Ir | measured | Sommerfeld coefficient 3.2 mJ/(mol K²)
CeAl3 (approximate, low-temperature heavy-fermion state) | measured | Sommerfeld coefficient 1500 mJ/(mol K²)
Cu | measured | Sommerfeld coefficient 0.74 mJ/(mol K²)
Nb | measured | Sommerfeld coefficient 7.8 mJ/(mol K²)
CeCu2Si2 (tetragonal) | measured | Sommerfeld coefficient 1010 mJ/(mol K²)
Au | measured | Sommerfeld coefficient 0.74 mJ/(mol K²)
Ce3Al11 (La3Al11 type, high-temperature value, from above the magnetic transitions) | measured | Sommerfeld coefficient 441 mJ/(mol K²)
VSi2 | measured | Sommerfeld coefficient 6.1 mJ/(mol K²)